| crystal | symmetry | theory | remark | result |
|---|---|---|---|---|
| laurionite-type lead iodide hydroxide | - | r2SCAN | - | Pugh ratio (K/G) 2.21; longitudinal sound velocity 2.46 km/s; sound velocity v_T (shear mode) 1.30 km/s; average sound speed v_avg 1.46 km/s; Debye temp. 155 K; lower limit of lattice thermal conductivity 0.36 W m-1 K-1 |
| Ba2IrO4 | I4/mmm | HSE12+SOC | - | DOS within ~0.2 eV of E_F 0.161 states/eV per atom |
| Sr3Pd2Sb4 | C2/m | r2SCAN+rVV10 | - | DOS(E_F) 0.45 per eV per atom |
| rhombohedral Cd₆BeS₇ | No. 160 | PBEsol | without LO-TO splitting | highest optical phonon frequency at Γ 606 1/cm |
| tetragonal Sc₂MgRh | No. 123 | r2SCAN | - | absorption cross section per unit volume of a small sphere in water from 400 to 700 nm 23 μm²/μm³; absorption cross section per unit volume of a small sphere in water from 700 to 1350 nm 7.6 μm²/μm³ |
| hexagonal AuVS₂ | No. 194 | r2SCAN | - | Au c-axis RMS displacement at 298 K 0.064 Å; square root of the mean-square displacement (MSD) of Au along an axis normal to c at 298 K 0.121 Å; V c-axis RMS displacement at 298 K 0.059 Å; square root of the mean-square displacement (MSD) of V along an axis normal to c at 298 K 0.069 Å; S c-axis RMS displacement at 298 K 0.062 Å; square root of the mean-square displacement (MSD) of S along an axis normal to c at 298 K 0.075 Å |
| Sc6ZnAs2 | P-62m | r2SCAN | - | imaginary part of the interband dielectric function at 0.5 eV 25; imaginary part of the interband dielectric function at 0.75 eV 19; imaginary part of the interband dielectric function at 1 eV 20; imaginary part of the interband dielectric function at 1.25 eV 21; imaginary part of the interband dielectric function at 1.5 eV 22; imaginary part of the interband dielectric function at 2 eV 15 |
| Rb2RuCl4F2 | C2/m | r2SCAN+rVV10 | - | electron occupation of the 2p subshell per fluorine atom 5.5; centroid of the occupied F 2p PDOS (E_VBM = 0) -4.70 eV |